DFT results

Al2NbPt in P4/mmm was studied in DFT (r2SCAN), where its density equals 9.158 g/cm³, its mean distance to the nearest neighbour equals 2.699 Å, its lattice constant a equals 2.909 Å, its lattice constant c equals 7.328 Å and its mean distance from the Pt site to its 8 nearest neighbours equals 2.641 Å. B3N5Sc2 in P21 was studied in DFT (r2SCAN), where its density equals 3.30 g/cm³, its energy above competing phases equals 49 meV/atom and its cohesive energy equals 6.71 eV/atom. MnO6SSr in P312 was studied in r²SCAN+U, where its density equals 4.26 g/cm³ and its energy above competing phases equals 354 meV/atom. Within DFT (r2SCAN), Zr2CdN in Cmcm is found to have a density of 7.534 g/cm³, a mean distance to the nearest neighbour of 2.378 Å, a lattice constant a of 3.291 Å, a lattice constant b of 18.10 Å, a lattice constant c of 4.572 Å and a mean distance from the Cd site to its 2 nearest neighbours of 2.758 Å. Within DFT (r2SCAN), amorphous CoB (atomic ratio Co:B = 86:14) (remark: a learned potential made the glass) is found to have a density of 8.56 g/cm³. Within DFT (r2SCAN), RhSn2 in Fm-3m is found to have a density of 8.847 g/cm³, a mean distance to the nearest neighbour of 2.748 Å, a lattice constant a of 6.346 Å and a mean distance from the Rh site to its 8 nearest neighbours of 2.748 Å. Experimentally, RhSn2 (CoGe2 type) has a density of 9.39 g/cm³ (low-temperature form). MoPt5 in P-62m was studied in DFT (PBEsol), where its density equals 19.81 g/cm³, its mean distance to the nearest neighbour equals 2.739 Å, its lattice constant a equals 4.778 Å, its lattice constant c equals 4.543 Å and its mean distance from the Pt site to its 12 nearest neighbours equals 2.768 Å. Within DFT (PBEsol), Cr23C6-type B6Ni23 is found to have a density of 8.60 g/cm³, an energy above competing phases of 29 meV/atom and a states at Fermi level of 1.05 per eV per atom. SSe2Si2Te in Cm was studied in r²SCAN+D3(BJ), where its density equals 3.500 g/cm³, its mean distance to the nearest neighbour equals 2.251 Å, its lattice constant a equals 11.55 Å, its lattice constant b equals 5.860 Å, its lattice constant c equals 6.018 Å and its β of the conventional cell equals 119.5 °. Within r²SCAN+rVV10, amorphous Ta–Al–Ti–O (16.7 at.% Ta, 9 at.% Al, 6.4 at.% Ti and 67.9 at.% O) (remark: a learned potential made the glass) is found to have a density of 6.012 g/cm³, a Young's modulus of 96.336 GPa, a mean coordination of the cations of 5.246, a mean bond length of 1.912 Å and a formation energy of -3.106 eV/atom. C5Mn4V3 in P-3m1 was studied in DFT (r2SCAN), where its density equals 6.21 g/cm³, its energy above competing phases equals 53 meV/atom, its cohesive energy equals 5.71 eV/atom and its states at Fermi level equals 0.42 per eV per atom. Within r²SCAN+rVV10, amorphous Nb–La–Te–O (5.3 at.% Nb, 4.7 at.% La, 23.3 at.% Te and 66.8 at.% O) (remark: a learned potential made the glass) is found to have a density of 5.414 g/cm³, a Young's modulus of 51.862 GPa, a mean coordination of the cations of 4.915, a mean bond length of 2.104 Å and a formation energy of -1.789 eV/atom. Sc2V3O8 in C2/m was studied in DFT (r2SCAN), where its density equals 4.37 g/cm³, its energy above competing phases equals 6 meV/atom and its cohesive energy equals 6.55 eV/atom. monoclinic LiVO3 in C2/c was studied in DFT (r2SCAN), where its density equals 3.03 g/cm³, its energy above competing phases equals -4 meV/atom and its cohesive energy equals 5.48 eV/atom. In the lab, it shows a density of 3.0005 g/cm³ (monoclinic). Within DFT (r2SCAN), CuRhZn2 in Fm-3m is found to have a density of 9.56 g/cm³, an energy above competing phases of 52 meV/atom, a cohesive energy of 3.38 eV/atom and a states at Fermi level of 0.39 per eV per atom. Within r²SCAN+rVV10, Cu2Pt3Sr in P6/mmm is found to have a density of 12.89 g/cm³, an energy above competing phases of -11 meV/atom, a cohesive energy of 5.32 eV/atom and a states at Fermi level of 0.47 per eV per atom. Fe5Ge2 in R-3m was studied in r²SCAN+rVV10, where its density equals 8.30 g/cm³, its energy above competing phases equals 46 meV/atom, its cohesive energy equals 4.72 eV/atom and its states at Fermi level equals 0.44 per eV per atom. Within DFT (r2SCAN), Mn2Si2U in I4/mmm is found to have a density of 8.07 g/cm³. Ga3LaO6 in C2/c was studied in DFT (r2SCAN), where its density equals 6.09 g/cm³ and its cohesive energy equals 5.46 eV/atom. stannite-type Cu2SiTe4Zn was studied in r²SCAN+rVV10, where its density equals 5.80 g/cm³ and its cohesive energy equals 3.30 eV/atom. In the lab, it shows a density of 5.77 g/cm³ (stannite, 300 K, X-ray). BeS2Zn in R3m was studied in DFT (r2SCAN), where its density equals 3.39 g/cm³, its energy above competing phases equals 51 meV/atom and its cohesive energy equals 3.85 eV/atom. Y5CoBi2 in Pnma was studied in r²SCAN+rVV10, where its density equals 7.00 g/cm³. amorphous Al–Hf–Si–O (19.4 at.% Al, 10.6 at.% Hf, 6.6 at.% Si and 63.4 at.% O) was studied in r²SCAN+rVV10 (remark: a learned potential made the glass), where its density equals 5.07 g/cm³. ReSi4V11 in I-42m was studied in DFT (r2SCAN), where its density equals 6.95 g/cm³, its cohesive energy equals 5.40 eV/atom and its states at Fermi level equals 1.174 per eV per atom.